Calculated properties

HSE06 gives the vacancy–H complex (V_W–H_i) in 2H-tungsten disulphide a transition level ε(0/-1) measured from the VBM of 0.34 eV, a transition level ε(0/-1) measured down from the CBM of 1.17 eV, a transition level ε(-1/-2) measured from the VBM of 0.88 eV and a transition level ε(-1/-2) measured down from the CBM of 0.63 eV. r2SCAN gives Ag2 Ca5 [C2/c] an avg. Bader vol. (Ca) of 21.3 Å³ and an avg. Bader vol. (Ag) of 63.3 Å³. r2SCAN+rVV10 predicts that Cl10 O1 Rb3 Sb2 [I4/mmm] has a CIELAB lightness of 35, an a* of -4, a yellowness (b*) of -3 and a C*ab of 5. r2SCAN+D3(BJ) predicts that a sheet of H3CdSI3 [P1] (1 layer) has an electron effective mass m* of 0.44 m_0. r2SCAN gives Ca1 La1 Y4 [C2/m] a modulus of rigidity of 21.6 GPa, a Young's modulus (Y) of 53.0 GPa, a negative ratio of transverse to axial strain of 0.23, a ρ of 4.18 g cm⁻³, a bulk modulus B of 32.7 GPa and a universal anisotropy of 0.31. r2SCAN+rVV10 and r2SCAN gives UO2(OH)2 [Cmce] a dimensionless Fröhlich coupling strength for electrons of 5.17, a binding energy of the electron polaron of 344 meV, a Fröhlich α (holes) of 3.43, a binding energy of the hole polaron of 214 meV, a h⁺ polaron eff. mass of 5.4 m_0 and an average LO phonon energy of 58 meV. r2SCAN+rVV10 gives Cs3 Pu1 Se6 Th2 [C2/m] a principal EFG component Vzz at the Th site of 6.84 ×10²¹ V/m², an EFG asymmetry parameter η at the Th site of 0.01, a magnitude of the Th quadrupole coupling constant of 515 MHz and a highest nuclear quadrupole resonance frequency of thorium of 154 MHz. r2SCAN+rVV10 gives CdBi2 [Pnnm] an electronic DOS at the Fermi energy of 0.47 per eV per atom.